Compound; Space group; Case; Method; Remark; Result
iridarsenite (IrAs2); -; p-type carriers; HSE06+SOC; -; "Seebeck coefficient at 300 K (doping 1e+18 per cm³) 500 μV/K; Seebeck coefficient at 300 K (doping 1e+19 per cm³) 310 μV/K; Seebeck coefficient at 300 K (doping 1e+20 per cm³) 161 μV/K; Seebeck coefficient at 300 K (doping 1e+21 per cm³) 68 μV/K"
InMgAgF6; No. 102; p-type carriers; HSE06+SOC; -; "Seebeck coefficient at 300 K (doping 1e+18 per cm³) 813 μV/K; Seebeck coefficient at 300 K (doping 1e+19 per cm³) 614 μV/K; Seebeck coefficient at 300 K (doping 1e+20 per cm³) 415 μV/K; Seebeck coefficient at 300 K (doping 1e+21 per cm³) 212 μV/K"
K2Mg(H2P2O7)2·2H2O; No. 2; n-type carriers; r²SCAN+SOC; -; "Seebeck coefficient at 300 K (doping 1e+18 per cm³) -411 μV/K; Seebeck coefficient at 300 K (doping 1e+19 per cm³) -220 μV/K; Seebeck coefficient at 300 K (doping 1e+20 per cm³) -72 μV/K"
Bi2MgBa2; No. 36; n-type carriers; r²SCAN+SOC; The undoped crystal's own electrons and holes change the coefficient by 10 μV/K or more up to 10¹⁸ per cm³ at 600 K and up to 10¹⁹ at 900 K, and the second set's often at heavier doping and lower temperature too. Those values hang on the gap, and on giving electrons and holes the same relaxation time. r2SCAN usually makes a gap too narrow. HSE06 gives these bands a gap of 0.47 eV; "Seebeck coefficient at 300 K (doping 1e+18 per cm³) -390 μV/K; Seebeck coefficient at 300 K (doping 1e+19 per cm³) -206 μV/K; Seebeck coefficient at 300 K (doping 1e+20 per cm³) -70 μV/K; Seebeck coefficient at 300 K (doping 1e+21 per cm³) -28 μV/K"